Computed values

crystal & space group & system & theory & result \\
\hline
GaPtZr & No. 190 & - & r²SCAN & bulk modulus B$_0$ 170 GPa \\
Ru$_3$V(0001) surface & No. 194 & - & r²SCAN & electron work function 4.6 eV \\
Ag$_4$Pt$_4$Pd & No. 139 & - & r²SCAN & volume-normalized absorption cross section of a small nanosphere in water (400–700 nm) 18 μm²/μm³; volume-normalized absorption cross section of a small nanosphere in water (700–1350 nm) 4.5 μm²/μm³ \\
Sc4Pd3Sn & R-3m & 119Sn Mössbauer spectrum & r²SCAN & δ$_{IS}$ (Sn, rel. to CaSnO$_3$ or SnO$_2$) 1.82 mm/s; quadrupolar splitting for Sn 0.23 mm/s; principal EFG component V$_{zz}$ at the Sn site -2.74 ×10²¹ V/m²; EFG asymmetry parameter η at the Sn site 0.00 \\
K4InBrCl4 & Cm & - & vdW-DF2 & hole effective mass m$_h$* harmonically averaged over directions 1.034 m₀ \\
LiAg2AsBr6 & R3 & - & r2SCAN+rVV10 & hole eff. mass (ab plane) 1.3 m₀; c-axis hole effective mass 1.0 m₀ \\
AlV3O6 & R-3 & - & r²SCAN & magnetization M 0.0 μB per atom \\
ReB2-type RuB$_2$ & - & - & r²SCAN & unsigned quadrupole coupling constant (QCC) of B 0.504 MHz; highest-frequency B NQR line 0.252 MHz \\
GeSiBr & No. 164 & temperature: 300, bands: hse06, carriers: electrons, doping: 19 & AMSET (r2SCAN's bands fitted to HSE06's, with spin-orbit coupling) & n-type carrier mobility at room temperature computed with AMSET 416 cm²/Vs; electron mobility μ$_e$ at room temperature along the second-highest-mobility axis (AMSET) 623 cm²/Vs; POP share of the total electron scattering rate at room temperature (pure crystal) 63 %; intrinsic electron–polar-phonon scattering rate at room temperature 14.6 per ps; electron mobility at n = 10¹⁹ cm⁻³ and 300 K (AMSET) 236 cm²/Vs; n-type electrical conductivity from AMSET at a carrier density of 10¹⁹ cm⁻³ and T = 300 K 379 S/cm \\
CoLa$_4$C & No. 10 & - & r2SCAN+rVV10 & first-neighbor distance r(La–C) 2.48 Å; first-neighbor distance r(La–Co) 2.54 Å \\
Ta$_2$Ce$_3$N$_6$ & No. 139 & - & r²SCAN & calculated energy band gap 0.0 eV \\
Ni2AuGa & Cmmm & - & r²SCAN & lowest ω$_{opt}$(Γ) (< 0 if imaginary) 37.82 cm^-1 \\